Calculated properties

| formula | symmetry | system | method | remark | result |
|---|---|---|---|---|---|
| Ti$_{4}$SiC$_{2}$S | P$\bar{6}$m2, No. 187 | point defect B$_{C}$, substitution level 1/8 | SevenNet-l3i5 (machine-learned potential) | - | substitution energy E$_{sub}$ 0.78 eV |
| corundum-type Mg$_{4}$Ta$_{2}$O$_{9}$ | P$\bar{3}$c1, No. 165 | n-type carriers | HSE06 + spin-orbit coupling | - | thermoelectric power (TEP) at 300 K with doping of 1e+18 per cubic centimetre -528 μV K⁻¹; thermoelectric power (TEP) at 300 K with doping of 1e+19 per cubic centimetre -333 μV K⁻¹ |
| GdBiCu$_{2}$O$_{2}$Se$_{2}$ | P4mm, No. 99 | - | HSE06 | - | calculated minimum direct energy gap 1.35 eV |
| PtSeO$_{4}$ | Cmcm, No. 63 | pressurized to 2.5 GPa | DD-RSH-CAM | doubtful: the step to a band edge, which was taken from another method's bands, may not hold here | calculated bandgap 1.91 eV |
| GaMoO$_{4}$F | P4/nmm, No. 129 | pressurized to 12 GPa | HSE12s | without LO-TO splitting | highest phonon wavenumber at q = 0 (without LO–TO splitting) 1107 cm-1 |
| a-Si$_{24.8}$Mg$_{19.5}$O$_{29}$N$_{26.7}$ | - | - | r²SCAN+rVV10 | a learned potential made the glass | mean Born effective charge of magnesium 2.05 e; mean Born effective charge of nitrogen -2.24 e; mean Born effective charge of oxygen -1.92 e; mean Born effective charge of silicon 3.04 e |
| La$_{3}$Co$_{7}$Al$_{2}$ | R$\bar{3}$m, No. 166 | - | r²SCAN | - | average Bader charge of La 1.18 e; average Bader charge of Co -0.86 e; average Bader charge of Al 1.23 e |
| Y$_{2}$Rh$_{5}$InB$_{2}$ | P4/mbm, No. 127 | - | r²SCAN | - | Drude plasma frequency 2.99 eV; Fermi velocity v$_{F}$ (rms) 4.03 ×10⁵ m/s; bulk resistivity × electron mean free path 24.4 ×10⁻¹⁶ Ω m²; min. plasma freq. 2.49 eV; largest principal plasma frequency 3.80 eV; electrical resistivity times electron mean free path (ρ·λ) for transport along the best axis 14.9 ×10⁻¹⁶ Ω m² |